{"compound": "BePtLu", "space_group": "No. 194", "method": "r2SCAN", "magnetic moment [μ_B/atom]": 0.0}
{"compound": "GeP", "space_group": "No. 123", "method": "r2SCAN", "magnetic moment [μ_B/atom]": 0.0}
{"compound": "HfCdTeO6", "space_group": "No. 150", "method": "r2SCANh", "magnetic moment [μ_B/atom]": 0.0}
{"compound": "LiCeOs2B8", "space_group": "Amm2", "method": "r2SCAN", "magnetic moment [μ_B/atom]": 0.0}